## HfRh4Zn2Ga (P4/mmm), (001) surface, ending in half a plane of ZnGa over 2 Rh
r2SCAN results
outer atoms move out from slab middle (Zn): -0.07 Å
outer atoms move out from slab middle (Ga): -0.40 Å

## Ti2CN (R-3m), (0001) surface, ending in half a plane of N over Ti
r2SCAN results
outer atoms move out from slab middle (N): -0.27 Å